{"formula": "Mg2AgAlSe4", "sg": "I-42m", "xc": "HSE06", "unit cell volume (16 atoms) [Å³]": 408.3}
{"formula": "cubic CO (carbon monoxide)", "sg": "P2₁3, No. 198", "xc": "rVV10", "unit cell volume [Å³]": 159.8, "number of formula units Z": 4}
{"formula": "1T'-TaTe2", "sg": "C2/m", "xc": "optB88-vdW", "unit cell volume [Å³]": 507.2, "number of atoms in the cell": 18}
{"formula": "Hf2Si4C5", "sg": "R-3m", "xc": "rVV10", "unit cell volume (hexagonal axes, Z = 3) [Å³]": 395.0, "volume per atom [Å³]": 11.97}
{"formula": "LiCr2SbO6", "sg": "Pmn21", "xc": "r2SCAN", "unit cell volume (20 atoms) [Å³]": 207.2}
{"formula": "AgCuCdSiSe4", "sg": "I-4", "xc": "r2SCAN", "unit cell volume [Å³]": 382.6, "number of formula units Z": 2, "volume per atom [Å³]": 23.91}
{"formula": "orthorhombic YCrO₃ (yttrium chromite)", "sg": "Pnma, No. 62", "xc": "MACE-MPA-0+D3(BJ) (machine-learned potential)", "remark": "not the ground state", "unit cell volume [Å³]": 225.4, "number of atoms in the cell": 20}
{"formula": "monoclinic Ge₂Bi₂STe₄", "sg": "Cm, No. 8", "xc": "r2SCAN", "unit cell volume [Å³]": 593.5, "number of atoms in the cell": 18, "volume per atom [Å³]": 32.97}